Compound, Space group, Method, Result
monoclinic Na2Ga2As3, P21/c, r2SCAN meta-GGA, unit-cell volume 1275 Å³; number of formula units Z 8
tetragonal Sn4SSe3, P4/mmm, r2SCAN meta-GGA, unit-cell volume 212.9 Å³; number of atoms in the cell 8
monoclinic Li2SrI4, C2/m, DFT (PBEsol), unit-cell volume (Z = 2) 526.8 Å³
cubic perovskite SrSnO3, -, MACE-MPA-0 (machine-learned potential), unit-cell volume (Z = 1) 69.38 Å³
orthorhombic Zr3SnSi, Cmmm, MACE-MPA-0 (machine-learned potential), unit-cell volume (20 atoms) 416.5 Å³
orthorhombic YSc4Zr, Amm2, DFT (PBEsol), unit-cell volume 293.5 Å³; number of atoms in the cell 12
Sc2ZrAlC, P4/mmm, MS1, unit-cell volume 92.23 Å³; number of atoms in the cell 5
Li4ZnAs2, Pmn21, r²SCAN+rVV10, unit-cell volume (Z = 2) 215.5 Å³
orthorhombic Ag7Al3, Pmmn, r2SCAN meta-GGA, unit-cell volume (Z = 2) 330.4 Å³
cubic CdO, F-43m, RPBE, unit-cell volume 141.9 Å³; number of formula units Z 4; volume per atom 17.73 Å³
AgIn3SnP4, R3m, r²SCAN+rVV10, unit-cell volume (hexagonal axes) 681.2 Å³; number of atoms in the cell 27; volume per atom 25.23 Å³
tetragonal BaAg2GaGe, I4mm, DFT-LDA, unit-cell volume (Z = 2) 217.1 Å³
tetragonal Cu2SnSiAs4, I-42m, DFT-LDA, unit-cell volume 340.0 Å³; number of atoms in the cell 16
monoclinic Al4In2PAs5, Pm, PET-MAD-S 1.6 (machine-learned potential), unit-cell volume 290.4 Å³; number of formula units Z 1
tetragonal HfPt5Al4, P4/mmm, HISS, unit-cell volume 150.0 Å³; number of formula units Z 1
hexagonal Nd3Tb3CrSbTe, P-6, DFT (PBEsol), unit-cell volume 249.4 Å³; number of atoms in the cell 9; volume per atom 27.71 Å³